Simulation summary

Y3As2Te (P-3m1) by r2SCAN+rVV10 => shear modulus of elasticity 51.5 GPa, Young modulus 127 GPa, Poisson ratio 0.23, mass density 5.81 g cm⁻³, inverse volume compressibility 77.5 GPa, universal anisotropy index A^U 0.71
MgInAsTe (R3m) by r2SCAN+rVV10 => shear modulus of elasticity 19 GPa, Young modulus 49 GPa